formula	space group	theory	result
BaCa2LaNi	P4/mmm	PBEsol	volume of the unit cell 176.6 Å³; number of formula units Z 1
Bi3GaTe6	R3m, #160	HSE06+D3	unit-cell volume (hexagonal axes) 914.7 Å³; number of formula units Z 3